* rock-salt MgSe: PET-OMat-S (machine-learned potential) unit-cell volume (Z = 4) 167.0 Å³, volume per atom 20.88 Å³
* RbCaInCl6 (P-31c): r2SCAN+rVV10 unit-cell volume (Z = 2) 566.3 Å³
* Ga2InZr (I-4m2, #119): MACE-MPA-0 (machine-learned potential) cell volume 154.0 Å³, number of formula units Z 2, volume per atom 19.24 Å³
* niningerite (MgS): MS1 cell volume V (Z = 4) 141.0 Å³, volume per atom 17.63 Å³
* Rh2Si2Se (P21/m, #11): r2SCAN+rVV10 cell volume V (Z = 16) 1330 Å³
* Y2LuSc3Pd6 (Immm): hybrid DFT (HSE06) unit cell volume 470.8 Å³, number of formula units Z 2
* SrSn2As2 (C2/m): PET-OMAD-S (machine-learned potential) unit cell volume (Z = 2) 270.7 Å³, volume per atom 27.07 Å³
* LiB2C5N (Amm2, #38): DFT (r2SCAN) cell volume V 634.3 Å³, number of formula units Z 8
* Sc2S3 (C2/m, #12): DFT (LDA) unit cell volume (20 atoms) 401.2 Å³, volume per atom 20.06 Å³
* ordered ZnSe0.8Te0.2 (I-4m2, #119): PET-OMAD-S (machine-learned potential) unit cell volume (20 atoms) 469.2 Å³
* Bi3Sb (R3m, #160): DFT (r2SCAN) unit-cell volume (hexagonal axes, 12 atoms) 427.2 Å³, volume per atom 35.60 Å³
* Ta5Nb (R-3m): DFT (PBEsol) unit cell volume (hexagonal axes) 327.2 Å³, number of atoms in the cell 18, volume per atom 18.18 Å³
* PdGa2F6 (Fm-3m): SevenNet-l3i5 (machine-learned potential) volume of the unit cell 495.4 Å³, number of atoms in the cell 36
* NH4VHCl2 (P21/m): DFT (r2SCAN) unit cell volume 221.4 Å³, number of formula units Z 2
* NbCuAgKSe4 (Ama2, #40): r2SCAN+rVV10 unit cell volume (Z = 4) 865.3 Å³, volume per atom 27.04 Å³
* GaV4Ge3 (I4/mcm, #140): DFT (LDA) conventional cell volume (32 atoms) 425.9 Å³, volume per atom 13.31 Å³